DFT results

According to PBEsol+DMFT, TaV2N [C2/m] has a Sommerfeld constant of 7.320 mJ/(mol K²). When Mo (Im-3m) is measured, the Sommerfeld coefficient is 1.84 mJ/(mol K²). At the PBEsol+DMFT level, face-centered cubic Mo shows a Sommerfeld constant of 3.420 mJ/(mol K²).